{"formula": "trigonal Ag2F(01-11)/tetragonal ZnF2(100)", "xc": "r2SCAN+rVV10", "shortest nearest-neighbour distance across the interface [angstrom]": 1.98, "interface dipole [eV]": -0.995}
{"formula": "rock-salt YbS", "xc": "rVV10", "isotropic modulus of rigidity [GPa]": 50.4, "tensile modulus (isotropic) [GPa]": 120, "isotropic transverse contraction ratio": 0.194, "elastic constant C11 [GPa]": 169, "elastic constant C12 [GPa]": 13.9, "elastic constant C13 [GPa]": 13.9}
{"formula": "Ba2NdSbO6", "sg": "R-3, rhombohedral", "case": "V_O center", "xc": "r2SCAN with HSE06 band edges", "remark": "further charges may be stable; 4f levels left out", "transition level ε(2+/0) measured from the VBM [eV]": 2.88, "transition level ε(2+/0) measured down from the CBM [eV]": 2.85}
{"formula": "SrMg2(AsO4)2", "sg": "P-1, triclinic", "xc": "DFT-r2SCAN", "effective electron mass at 10° to the a direction [m₀]": 0.42, "m_e* at 16° from the (010) plane normal [m₀]": 0.47, "electron effective mass at 15° from [1−11] [m₀]": 0.48}
{"formula": "BaSrHfSnO6", "sg": "F-43m, cubic", "xc": "r2SCAN+U ΔSCF, scaled to measurement", "estimated lowest 4f→5d absorption energy of Ce³⁺ [eV]": 4.24}
{"formula": "Nb4C3P", "sg": "P63/mmc, hexagonal", "xc": "DFT-r2SCAN", "average volume per atom [Å³ per atom]": 12}
{"formula": "Si2H2Cl4", "sg": "P21/c, monoclinic", "case": "ε = +1.5% along [001], all other strain components zero", "xc": "MS-PBEl", "remark": "doubtful", "direction-averaged hole mass m_h (harmonic mean) [m₀]": 7.326}
{"formula": "Ba3SrZn8", "sg": "P3m1, trigonal", "xc": "DFT-r2SCAN", "Ba 5p orbital occupancy per atom": 6.0, "centroid of the occupied Ba 5p PDOS (E_F = 0) [eV]": -14.00, "Zn 3d orbital occupancy per atom": 10, "centroid of the occupied Zn 3d PDOS (E_F = 0) [eV]": -7.28}
{"formula": "Si2HI", "sg": "P21", "xc": "r2SCAN+rVV10", "density-of-states mass m_d* for holes [m₀]": 0.91, "valence band effective density of states N_v at 300 K [per cm³]": 2.2e+19, "E(VB) − E(VB−1) [eV]": 0.40}
{"formula": "CePdGa3", "sg": "Cmcm, orthorhombic", "xc": "DFT-r2SCAN", "electronic density of states at the Fermi level N(E_F) [per eV per atom]": 0.44}
{"formula": "Mg2TeSe", "sg": "I-42d, tetragonal", "xc": "r2SCAN+rVV10", "conduction-band density-of-states effective mass [m₀]": 0.20, "effective DOS N_c (T = 300 K) [per cm³]": 2.3e+18, "energy difference between the first and second conduction bands [eV]": 0.21, "valence-band hole effective mass [m₀]": 1.5, "density-of-states mass m_d* for holes [m₀]": 2.0, "valence band effective density of states N_v at 300 K [per cm³]": 7.1e+19}
{"formula": "RbErHgTe3", "sg": "Cmcm, orthorhombic", "case": "(1 0 0) slab", "xc": "HSE06, as a correction to r2SCAN+rVV10", "remark": "a learned potential puts a cut that couldn't be used 0.06 J/m² lower; 4f levels left out", "surface HSE06-calculated ionization energy (IE) [eV]": 4.52, "surface electron affinity χ calculated with HSE06 [eV]": 2.93}